First-principles data

Mg2SnGeP4 (I-4), electrons | HSE06 + spin-orbit coupling | peak τ-scaled power factor σS²/τ at room temperature: 14 ×10¹⁰ W/(m K² s) | peak τ-scaled power factor σS²/τ at 600 K: 51 ×10¹⁰ W/(m K² s) | peak τ-scaled power factor σS²/τ at 900 K: 88 ×10¹⁰ W/(m K² s)
delta-Y₂Si₂O₇ (Pnma), hole transport | HSE06 + spin-orbit coupling | peak τ-scaled power factor σS²/τ at room temperature: 8.4 ×10¹⁰ W/(m K² s) | peak τ-scaled power factor σS²/τ at 600 K: 12 ×10¹⁰ W/(m K² s) | peak τ-scaled power factor σS²/τ at 900 K: 12 ×10¹⁰ W/(m K² s)
Ag₃InGa₂Se₆ (I-4), hole transport | HSE06 + spin-orbit coupling | largest ratio of power factor to scattering time at room temperature with a thermopower of at least 100 μV/K in magnitude: 4.5 ×10¹⁰ W/(m K² s)
Na₂Mg(SO₃)₂·2H₂O (P-1), electrons as charge carriers | HSE06 + spin-orbit coupling | peak τ-scaled power factor σS²/τ at room temperature: 5.0 ×10¹⁰ W/(m K² s) | peak τ-scaled power factor σS²/τ at 600 K: 13 ×10¹⁰ W/(m K² s) | peak τ-scaled power factor σS²/τ at 900 K: 19 ×10¹⁰ W/(m K² s)
alpha-BeI₂, hole transport | r2SCAN + spin-orbit coupling | largest ratio of power factor to scattering time at room temperature with a thermopower of at least 100 μV/K in magnitude: 5.2 ×10¹⁰ W/(m K² s)
Sn₃TeSeS (P2₁/m), electrons as charge carriers | HSE06 + spin-orbit coupling | largest ratio of power factor to scattering time at room temperature with a thermopower of at least 100 μV/K in magnitude: 3.4 ×10¹⁰ W/(m K² s) | largest ratio of power factor to scattering time at 600 K with a thermopower of at least 100 μV/K in magnitude: 9.3 ×10¹⁰ W/(m K² s) | largest ratio of power factor to scattering time at 900 K with a thermopower of at least 100 μV/K in magnitude: 24 ×10¹⁰ W/(m K² s)
stannite Cu₂CdGeS₄, electrons as charge carriers | r2SCAN + spin-orbit coupling (remark: The undoped crystal's own electrons and holes change the coefficient by 10 μV/K or more up to 10¹⁸ per cm³ at 900 K, and the second set's often at heavier doping and lower temperature too. Those values hang on the gap, and on giving electrons and holes the same relaxation time. r2SCAN usually makes a gap too narrow. HSE06 gives these bands a gap of 1.60 eV) | largest ratio of power factor to scattering time at room temperature with a thermopower of at least 100 μV/K in magnitude: 1.5 ×10¹⁰ W/(m K² s) | largest ratio of power factor to scattering time at 600 K with a thermopower of at least 100 μV/K in magnitude: 4.0 ×10¹⁰ W/(m K² s) | largest ratio of power factor to scattering time at 900 K with a thermopower of at least 100 μV/K in magnitude: 12 ×10¹⁰ W/(m K² s)
CaPtTeO₆ (P312), electrons as charge carriers | r2SCAN + spin-orbit coupling | peak τ-scaled power factor σS²/τ at room temperature: 13 ×10¹⁰ W/(m K² s) | peak τ-scaled power factor σS²/τ at 600 K: 26 ×10¹⁰ W/(m K² s) | peak τ-scaled power factor σS²/τ at 900 K: 30 ×10¹⁰ W/(m K² s)
Sr₂CuGaO₃S (P4/nmm), electrons as charge carriers | HSE06 + spin-orbit coupling | peak τ-scaled power factor σS²/τ at room temperature: 2.3 ×10¹⁰ W/(m K² s) | peak τ-scaled power factor σS²/τ at 600 K: 5.9 ×10¹⁰ W/(m K² s) | peak τ-scaled power factor σS²/τ at 900 K: 9.7 ×10¹⁰ W/(m K² s)
ordered SnSe₀.₅S₁.₅ (Cm), hole transport | r2SCAN + spin-orbit coupling (remark: The undoped crystal's own electrons and holes change the coefficient by 10 μV/K or more up to 10¹⁸ per cm³ at 900 K, and the second set's often at heavier doping and lower temperature too. Those values hang on the gap, and on giving electrons and holes the same relaxation time. r2SCAN usually makes a gap too narrow. HSE06 gives these bands a gap of 1.79 eV) | peak τ-scaled power factor σS²/τ at room temperature: 21 ×10¹⁰ W/(m K² s) | peak τ-scaled power factor σS²/τ at 600 K: 37 ×10¹⁰ W/(m K² s) | peak τ-scaled power factor σS²/τ at 900 K: 56 ×10¹⁰ W/(m K² s)
Sr₂AuSb (Fm-3m), electrons as charge carriers | r2SCAN + spin-orbit coupling (remark: The undoped crystal's own electrons and holes change the coefficient by 10 μV/K or more up to 10¹⁸ per cm³ at 600 K and up to 10¹⁹ at 900 K, and the second set's often at heavier doping and lower temperature too. Those values hang on the gap, and on giving electrons and holes the same relaxation time. r2SCAN usually makes a gap too narrow. HSE06 gives these bands a gap of 0.70 eV) | peak τ-scaled power factor σS²/τ at room temperature: 54 ×10¹⁰ W/(m K² s) | peak τ-scaled power factor σS²/τ at 600 K: 130 ×10¹⁰ W/(m K² s) | peak τ-scaled power factor σS²/τ at 900 K: 180 ×10¹⁰ W/(m K² s)
KLi₆TaO₆ (R-3m), electrons as charge carriers | r2SCAN + spin-orbit coupling | peak τ-scaled power factor σS²/τ at room temperature: 11 ×10¹⁰ W/(m K² s) | peak τ-scaled power factor σS²/τ at 600 K: 10 ×10¹⁰ W/(m K² s) | peak τ-scaled power factor σS²/τ at 900 K: 8.0 ×10¹⁰ W/(m K² s)
Mg₂TiTa₂N₆ (C2/m), hole transport | HSE06 + spin-orbit coupling | peak τ-scaled power factor σS²/τ at room temperature: 19 ×10¹⁰ W/(m K² s) | peak τ-scaled power factor σS²/τ at 600 K: 52 ×10¹⁰ W/(m K² s) | peak τ-scaled power factor σS²/τ at 900 K: 85 ×10¹⁰ W/(m K² s)
KCuThS₃ (Cmcm), electrons as charge carriers | HSE06 + spin-orbit coupling | peak τ-scaled power factor σS²/τ at room temperature: 4.5 ×10¹⁰ W/(m K² s) | peak τ-scaled power factor σS²/τ at 600 K: 11 ×10¹⁰ W/(m K² s) | peak τ-scaled power factor σS²/τ at 900 K: 18 ×10¹⁰ W/(m K² s)
BiInO₃ (Pnma), hole transport | HSE06 + spin-orbit coupling | peak τ-scaled power factor σS²/τ at room temperature: 11 ×10¹⁰ W/(m K² s) | peak τ-scaled power factor σS²/τ at 600 K: 25 ×10¹⁰ W/(m K² s) | peak τ-scaled power factor σS²/τ at 900 K: 31 ×10¹⁰ W/(m K² s)
FeSi-type PdAl, hole transport | HSE06 + spin-orbit coupling | peak τ-scaled power factor σS²/τ at room temperature: 9.6 ×10¹⁰ W/(m K² s) | peak τ-scaled power factor σS²/τ at 600 K: 31 ×10¹⁰ W/(m K² s) | peak τ-scaled power factor σS²/τ at 900 K: 52 ×10¹⁰ W/(m K² s)